Within HSE06 hybrid DFT, LiIrF6 (lithium iridium fluoride) (R-3, No. 148) is found to have an electronic permittivity of 2.50, a refractive index of 1.58, a birefringence of 0.002, a reflectance below the gap of 0.051 and an electronic polarisability of 7.82 Å³ per formula unit.